First-principles data

Within r2SCAN meta-GGA, PaLiSeS2 (P21/m) is found to have a unit cell volume of 229.3 Å³ and a number of formula units Z of 2. Within r2SCAN+rVV10, Ra2PCl (R-3m) is found to have a unit cell volume (hexagonal axes) of 457.0 Å³ and a number of formula units Z of 3. In2MgSe2Te2 (C2) was studied in HSE06 hybrid DFT, where its volume of the unit cell equals 457.2 Å³ and its number of formula units Z equals 2. Mg4SeTe3 (P-4m2) was studied in TPSS, where its unit-cell volume (8 atoms) equals 258.4 Å³. Pd4As (P-421c) was studied in r2SCAN meta-GGA, where its unit cell volume (10 atoms) equals 154.9 Å³ and its volume per atom equals 15.49 Å³. Zr2LaKO6 (I-42m) was studied in MACE-MPA-0 (machine-learned potential), where its volume of the conventional unit cell equals 285.2 Å³ and its number of atoms in the cell equals 20. Within r2SCAN meta-GGA, zeta-Zn13Fe is found to have a cell volume V (Z = 2) of 394.8 Å³. PbIr4W (I4/mmm) was studied in r2SCAN meta-GGA, where its unit-cell volume (24 atoms) equals 430.8 Å³.